Computed values

According to r2SCAN+rVV10, monoclinic NbSb2(001) on monoclinic Cu2GeS3(010) (remark: this method failed a lab check: work of separation) has an interfacial work of separation of 2.34 J/m2.

According to r2SCAN+rVV10, P41212 SiO2(001) on Fm-3m CaTe(100) has a minimum interfacial distance of 2.22 Å.

According to r2SCAN shifted to the HSE06 gap, LaBi2IO8 (Cmmm) has a refractive index along the a axis at 589 nm of 2.24, an index of refraction for b-polarized light (589 nm) of 2.29 and a refractive index nc at 589 nm of 2.41.

At the r²SCAN level, Zr2AgGa3 (Cm) shows an elastic tensor component C46 of 0.2 GPa.

At the r2SCAN+rVV10 level, hexagonal Sr(0001) on tetragonal V8N(100) shows an interfacial work of separation of 2.04 J/m2, a minimum interfacial distance of 2.98 Å and a Φ(Sr) − Φ(V8N) of -2.06 eV.

At the B3PW91 level, KNa2Sb (Fm-3m) shows a calculated minimum direct band gap of 1.943 eV. In experiments on KNa2Sb (Fm-3m), the band gap is 1.0 eV.

According to r²SCAN, CrAu7Bi (C2/m) has a V/N of 19.4 A^3/atom.

According to r²SCAN, the (011) face of Fe5CoAl6 (P2/m) (outermost layer half a plane of Fe, subsurface Al) has a work function Φ of 4.15 eV.